Within r2SCAN-L, Hf5Se4 (space group I4/m) (remark: doubtful: it includes the strain energy of another functional's geometry) is found to have a ΔEf of -1.0 eV atom⁻¹.
Within r2SCAN+rVV10, C10H18I2O4Sn (space group C2/c) is found to have a number of electrons in occupied 5s states per Sn atom of 1.2, a DOS-weighted average of E − E_VBM over occupied Sn 5s states of -6.62 eV, a number of electrons in occupied 5p states per Sn atom of 1.7, a DOS-weighted average of E − E_VBM over occupied Sn 5p states of -3.87 eV, a number of electrons in occupied 1s states per H atom of 0.7 and a DOS-weighted average of E − E_VBM over occupied H 1s states of -5.37 eV.
Ti2TaMo3 (space group Cmmm) was studied in r2SCAN, where its DOS at the Fermi level equals 1.53 per eV per atom.
ZnVO3 (space group P-1) was studied in r2SCAN+U shifted to the HSE06 gap, where its direct-transition absorption onset at α = 1 × 10⁴ cm⁻¹ equals 3.15 eV, its calculated excess of the optical onset over the energy gap equals 0.13 eV, its direct-transition absorption onset at α = 10 × 10⁴ cm⁻¹ equals 3.55 eV, its linear absorption coefficient (direct transitions, 589 nm) equals 0.00 per μm and its theoretical maximum power conversion efficiency of a 0.5 μm thick solar cell from direct absorption equals 2.6 %.
Within HSE06, PuCuSbH (space group P3m1) is found to have a calculated smallest direct gap of 0.96 eV.
The vacancy–S complex (v_B–S_N) in c-BN was studied in PBE0, where its pair binding energy for (S_N–v_B)^+1 from S_N^+1 + v_B^0 (> 0 is attractive) equals 2.43 eV and its pair binding energy for (S_N–v_B)^-1 from S_N^+1 + v_B^-2 (> 0 is attractive) equals 4.21 eV.
TiV5 (space group Cmmm) was studied in r2SCAN, where its number of electrons in occupied 3d states per Ti atom equals 3.0, its EF-referenced center of mass of the occupied Ti 3d partial DOS equals -1.55 eV, its number of electrons in occupied 3d states per V atom equals 4.0 and its EF-referenced center of mass of the occupied V 3d partial DOS equals -1.57 eV.
(C6H12N10)Cl2 (space group P-1) was studied in r2SCAN+rVV10, where its number of electrons in occupied 2p states per C atom equals 2.3, its DOS-weighted average of E − E_VBM over occupied C 2p states equals -6.03 eV, its number of electrons in occupied 1s states per H atom equals 0.5, its DOS-weighted average of E − E_VBM over occupied H 1s states equals -7.57 eV, its number of electrons in occupied 2p states per N atom equals 3.6 and its DOS-weighted average of E − E_VBM over occupied N 2p states equals -5.71 eV.
Sc4IrPt2 (space group R-3m) was studied in r2SCAN, where its shortest Sc–Pt distance equals 2.78 angstrom and its shortest Sc–Ir distance equals 2.80 angstrom.
A neutral missing S atom in W2SeS3 (space group P-6m2) (site 2g at 0 0 0.31, S-rich) was studied in r2SCAN+rVV10, where its unrelaxed defect formation energy equals 3.62 eV and its ΔM_net equals 0.0 Bohr magnetons.
Rb2Sc2Sb2S (space group I4/mmm) was studied in r2SCAN+rVV10, where its V/N equals 32 Å3/atom.
Within r2SCAN, CaUPd6 (space group P4/mmm) is found to have a Pd–Pd nearest-neighbor distance of 2.85 angstrom, a shortest U–Pd distance of 2.85 angstrom and a shortest Ca–Pd distance of 2.91 angstrom.